r²SCAN gives the (110) surface of NaNO2 [Imm2] a surface energy of 0.17 J/m2.
r²SCAN predicts that a (1 0 0)-oriented Nb2WB2 surface [P4/mbm] has a surface energy of 3.76 J/m2.
r²SCAN gives a (1 5 0)-oriented AlGe2As surface [Pmm2] a surface energy of 1.19 J/m2.
r²SCAN predicts that a (2 1 1)-oriented BeSiSb2 surface [I-42d] (remark: may be polar) has a surface energy of 0.88 J/m2.
r2SCAN+rVV10 predicts that a (3 0 1)-oriented Li6Cd5SnSb4 surface [I-4] has a surface energy of 0.57 J/m2.
GAM predicts that a (1 0 0)-oriented SnSi4C2Ge3 surface [Imm2] (7.0 Å slab) (remark: doubtful: it includes the strain energy of another functional's geometry) has a surface energy of 0.63 J/m2.
r²SCAN gives a (3 1 1)-oriented Zr3WRe5 surface [Cmcm] a surface energy of 3.03 J/m2.
r²SCAN gives the (10-10) surface of C14 ZrAl2 [P63/mmc] (ending in Zr2Al over 2 Al) a surface energy of 1.79 J/m2.
r²SCAN predicts that a (1 1 -1)-oriented Sr2RhHfO6 surface [C2/m] has a surface energy of 1.32 J/m2.
vdW-DF3-opt2 gives a (0 1 0)-oriented Tl2Cu2ZrS4 surface [C2/m] (7.4 Å slab) (remark: doubtful: it includes the strain energy of another functional's geometry) a surface energy of 0.58 J/m2.
r²SCAN predicts that a (1 0 3)-oriented tetragonal BaNi2As2 surface [I4/mmm] (outermost layer Ni, subsurface As) has a surface energy of 0.60 J/m2.
r²SCAN gives a (2 1 1)-oriented YInAl2O6 surface [Pmc21] a surface energy of 1.57 J/m2.
r²SCAN predicts that a (1 0 0)-oriented LaNdWO6 surface [I41cd] has a surface energy of 0.92 J/m2.
r²SCAN gives a (20-21)-oriented Pd2Sn3 surface [P63/mmc] a surface energy of 0.83 J/m2.
PBEsol predicts that a (1 0 0)-oriented Ni3Sn2Sb surface [Cmcm] (5.9 Å slab) has a surface energy of 1.37 J/m2.
PET-MAD-S 1.6 (machine-learned potential) gives a (1 0 0)-oriented LaCN2F surface [Cmcm] (5.8 Å slab) a surface energy of 0.83 J/m2.
r²SCAN predicts that the (011) surface of Ca2Pd2Ge [Fdd2] has a surface energy of 0.99 J/m2.
r²SCAN predicts that the (011) surface of SrLaRu2O6 [Pmn21] has a surface energy of 1.37 J/m2.
r²SCAN gives the (0001) surface of CaAgI3 [R-3] a surface energy of 0.03 J/m2.
r²SCAN gives a (2 0 1)-oriented LuHO surface [Pnma] a surface energy of 0.87 J/m2.
r²SCAN gives a (1 1 2)-oriented red ZnP2 surface a surface energy of 0.86 J/m2.
r²SCAN predicts that a (0 1 0)-oriented Rb4Hf4Ge3O16 surface [P1] has a surface energy of 0.62 J/m2.
r²SCAN predicts that a (1 0 0)-oriented Ni3Cu13 surface [C2/m] (treated as non-magnetic) has a surface energy of 1.70 J/m2.
r²SCAN predicts that a (0 0 1)-oriented Mg8ZnGa2 surface [C2/m] (outermost layer Mg, subsurface Ga) has a surface energy of 0.82 J/m2.
r²SCAN gives a (0 0 1)-oriented LaCuAl3 surface [P21/m] a surface energy of 0.51 J/m2.
r²SCAN predicts that a (1 -2 0)-oriented Ba3SrSb2O9 surface [P-1] has a surface energy of 1.02 J/m2.
r2SCAN+U+rVV10 predicts that a (1 1 1)-oriented NiSeO4 surface [Cmcm] has a surface energy of 0.86 J/m2.
PET-OMat-S (machine-learned potential) predicts that a (1 1 0)-oriented Zr2MnCu surface [P4/mmm] (9.0 Å slab) has a surface energy of 1.61 J/m2.
r2SCAN+rVV10 gives a (1 1 -1)-oriented HgIn6Te4 surface [P-1] a surface energy of 0.38 J/m2.
r2SCAN+rVV10 predicts that a (1 0 0)-oriented Sr3SbP surface [Pnma] (outermost layer 2 Sr, subsurface Sb) has a surface energy of 0.68 J/m2.
PBEsol gives the (110) surface of VMn5Ga4 [P4/mmm] (6.0 Å film) (remark: doubtful) a surface energy of 1.85 J/m2.
r²SCAN gives a (0 1 0)-oriented HfSnO4 surface [Cmmm] a surface energy of 1.22 J/m2.